Simulation summary

K4SiCN4 in C2/m, No. 12 by r2SCAN (remark: doubtful: the cell and its end members may not have kept one structure) → enthalpy of mixing ΔH_mix from the C2/m end members K2CN2 and K2SiN2 26.74 meV per atom
Zr2CoH5 in P4/ncc, No. 130 by r2SCAN (remark: metallic, and in good metals electrons carry most of the heat) → K/μ 1.88, longitudinal wave speed cL 6.35 km s⁻¹, shear-wave speed cs 3.54 km s⁻¹, mean sound speed 3.95 km s⁻¹, Debye temperature θD 578 K, minimum lattice contribution to the thermal conductivity 1.8 W/mK
WNiP in P-62m, No. 189 by r2SCAN → electronic density of states N(EF) with SO coupling 0.76 per eV per atom, cohesive energy per atom with spin-orbit coupling (SOC) 5.52 eV per atom
NaSrAs in P-62m, No. 189 by r2SCAN+rVV10 → average Bader charge of Na 0.77 e, average Bader charge of Sr 1.37 e, average Bader charge of As -2.14 e
Ni9O10 in P-1, No. 2 by r2SCAN+U → r2SCAN+U BTE phonon MFP at 50% thermal conductivity accumulation at room temperature 59.2 nm, relative weight of four-phonon processes in the scattering of heat-conducting phonons at room temperature (r2SCAN+U Boltzmann transport) 3.0 %
BiAsSe3 in P21/m, No. 11 by r2SCAN + spin-orbit coupling (remark: The undoped crystal's own electrons and holes change the coefficient by 10 μV/K or more up to 10¹⁹ per cm³ at 600 K and up to 10²⁰ at 900 K, and the second set's often at heavier doping and lower temperature too. Those values hang on the gap, and on giving electrons and holes the same relaxation time. r2SCAN usually makes a gap too narrow. HSE06 gives these bands a gap of 0.67 eV) → undoped Seebeck coefficient along the best-conducting direction at room temperature -362 μV K⁻¹, undoped Seebeck coefficient along the best-conducting direction at 600 K -96 μV K⁻¹, Seebeck coeff. (intrinsic, 2nd most conductive direction, 300 K) 123 μV K⁻¹, Seebeck coeff. (intrinsic, 2nd most conductive direction, 600 K) 80 μV K⁻¹, Seebeck coeff. (intrinsic, 2nd most conductive direction, 900 K) 28 μV K⁻¹
CoRh2Pt in P4/mmm, No. 123 by r2SCAN → distance between the nearest cobalt and rhodium atoms 2.67 Å, distance between the nearest rhodium and platinum atoms 2.67 Å
Ag2Au in P-3m1, No. 164 by HSEsol → computed band gap 0.0 eV
HfTiSi2C4 in P3m1 by r2SCAN+D3(BJ) → electron effective mass 0.60 m_0
GdPd2Si2 in I4/mmm, No. 139, -4.5% uniaxial strain along [001] by PBEsol+U → density of states within about 0.2 eV of the Fermi energy 0.426 states/eV per atom, spin polarization near EF -5.43 %, largest single-site spin moment (m_max) 6.906 μB
SrMg2InGe in I4mm, No. 107, (103) facet, Mg termination above Ge and, on the other side, Mg termination above In by r2SCAN → mean surface energy γ 0.72 J m⁻², average isotropic surface stress (positive = tensile) 0.9 N/m
BaSn2S5 in Pccn by r2SCAN+rVV10 → distance between the nearest tin and sulfur atoms 2.44 Å, distance between the nearest barium and sulfur atoms 3.20 Å
AsP5 in Cm, No. 8, vacant arsenic site, in the growth that favours it most by r2SCAN+rVV10 with HSE06 band edges → midgap formation energy 1.42 eV
amorphous HfO2/Zn3Sb interface by r2SCAN (remark: a learned potential made the glass; this method failed a lab check: effective work function on HfO₂) → eWF 3.96 eV
TaBSe in R-3m, No. 166 by r2SCAN+rVV10 → reflectance at 450 nm 42 %, reflectance at 550 nm 39 %, reflectance at 633 nm 46 %, reflectance at 650 nm 47 %
ScPd6Au5 in Immm, No. 71 by r2SCAN → CIE L* 80, a* 1, colour coordinate b* 1, C*ab 1
Sr5CaAg4Hg2 in C2/m, No. 12 by r2SCAN → wavenumber of the lowest-lying optical phonon at the Brillouin zone centre (negative if imaginary) 30.18 cm^-1
GdYV2O8 in I-4m2, No. 119 by r2SCAN → electron mass m* in the basal (ab) plane 1.3 m_0, me* along c 0.99 m_0
Pa2N3Cl in C2/m by r2SCAN+rVV10 → maximum phonon wavenumber 768 cm^-1, frequency of the highest longitudinal optical (LO) mode at the Γ point 704 cm^-1, arithmetic mean of the phonon frequencies 307 cm^-1, first-moment Debye temperature 589 K, max. phononic bandgap width 0 cm^-1, zero-point vibrational energy (ZPVE) 57.1 meV per atom
K2NaGaP2 in Ibam, No. 72 by r2SCAN+rVV10 → distance between the nearest gallium and phosphorus atoms 2.45 Å, distance between the nearest sodium and phosphorus atoms 2.85 Å, distance between the nearest potassium and phosphorus atoms 3.23 Å
AuZnAl4 in P4/mmm by r2SCAN → elastic constant C11 163 GPa, elastic constant C12 53.4 GPa, elastic constant C13 78.3 GPa, elastic constant C33 146 GPa, elastic constant C44 73.0 GPa, elastic constant C66 36.6 GPa
SnV3O8 in P1, No. 1 by r2SCAN+U → formation enthalpy -2.3 eV per atom
ZnO(10-10) contacted by Mo5Si3 by r2SCAN → areal energy density of the interface 1.73 J m⁻²
monoclinic ZrO2 in P21/c, No. 14, defect pair of hydrogen in an interstitial position and hydrogen in an interstitial position by PBE0 → (0/+2) level relative to the valence band maximum 3.89 eV, (-2/0) level relative to the valence band maximum 4.86 eV